Simulation summary

DFT-r2SCAN predicts that Hf4MnCuP2 (No. 6) has a resistivity times mean free path along worst axis of 55.1 ×10⁻¹⁶ Ω m² and a spin polarisation of current of 39 %.
DFT-r2SCAN predicts that Rh as a dilute alloying solute in TaW (No. 221) (remark: it replaces W; with a chemical potential of -0.18 eV for the replaced atom) has a heat of solution from its element of -1.53 eV.
DFT-r2SCAN gives KScH2As2O8 (No. 15) a mean Bader basin volume (K) of 20.4 Å³, a mean Bader basin volume (Sc) of 8.3 Å³, a mean Bader basin volume (H) of 1.6 Å³, a mean Bader basin volume (As) of 7.8 Å³ and a mean Bader basin volume (O) of 17.1 Å³.
DFT-r2SCAN gives Y7Ag3 (No. 186) a mean Bader basin volume (Y) of 24.3 Å³ and a mean Bader basin volume (Ag) of 39.4 Å³.
r2SCAN+rVV10 shifted to the HSE06 gap gives Na2PbReCl8 (No. 10) a computed onset above band gap of 0.04 eV, an onset of direct absorption at 10 per μm of 2.66 eV, a direct absorption at 589 nm of 0.00 per μm and an efficiency of an ideal solar cell 0.5 μm thick by direct absorption of 14.0 %.
DFT-HSE06 gives TiI2Cl (No. 38) a sizes of the largest moments within atomic spheres (Ti) of 0.77 μB.
optB88-vdW gives CdSbBr (No. 11) (on the lattice of CdSbI) (remark: doubtful: differences from other cells or methods may come from unequal k-meshes, smearings or other settings; without LO-TO splitting) a highest zone-center phonon of 171 cm⁻¹.
DFT-r2SCAN predicts that the (10-10) surface of MgZn2O3 (P63mc) has a surface ionization energy of 5.51 eV.
AM05 predicts that YAg2Zn (C2/c) has a density of states within about 0.2 eV of the Fermi level of 0.452 states/eV per atom.
r2SCAN+rVV10 predicts that the (011) surface of La6OsI10 (P-1) (ending in I over I (out of LaI), I, La (out of LaI), La and La, from the bulk band edges) has a surface electron affinity of 3.76 eV.
DFT-r2SCAN gives ScMgAuZn (No. 216) a states at the Fermi level per eV per atom of its element (Sc 3d) of 1.21, a states at the Fermi level per eV per atom of its element (Au 5d) of 0.084 and a states at the Fermi level per eV per atom of its element (Zn 3d) of 0.012.
DFT-HSE06 predicts that Hf2ZrN4 (No. 62) has a computed band gap of 0.60 eV.
HSE06+SOC predicts that RhSb2 (P21/c) has a undoped conductivity over relaxation time (best conducting, 300 K) of 0.18 ×10¹⁸ per Ω m s, a undoped conductivity over relaxation time (best conducting, 600 K) of 2.3 ×10¹⁸ per Ω m s, a undoped conductivity over relaxation time (best conducting, 900 K) of 7.7 ×10¹⁸ per Ω m s, a undoped conductivity over relaxation time (second, 300 K) of 0.091 ×10¹⁸ per Ω m s, a undoped conductivity over relaxation time (second, 600 K) of 1.4 ×10¹⁸ per Ω m s and a undoped conductivity over relaxation time (second, 900 K) of 5.1 ×10¹⁸ per Ω m s.
DFT-r2SCAN gives Ti6TaSn (No. 38) a resistivity times mean free path along worst axis of 25.4 ×10⁻¹⁶ Ω m².
DFT-r2SCAN gives Be migration by the vacancy mechanism in Ga2O3 (C2/m) (β-phase, on Ga's site, paired with a vacancy of Ga, charge -4) (remark: The guest and the vacancy have formal charges of one sign, so they may repel, and be kept together only by the definition) a migration barrier (along [0 0 1]) of 1.70 eV, a top of the highest hop in which the guest moves of 1.65 eV and a upper bound on the migration barrier (in all three dimensions) of 2.11 eV.
DD-RSH-CAM predicts that a Li substitutional on Mg (Li_Mg) in Mg3Nb2O8 (No. 64) (site 8e at 0.25 0.13 0.25) (remark: further charges may be stable) has a transition level above valence band (0/-1) of 2.15 eV and a transition level below conduction band (0/-1) of 5.80 eV.